Compound	Space group	Theory	Density of states at the Fermi energy [per eV per atom]
CaIn4Bi2	P21/c	r2SCAN+rVV10	0.34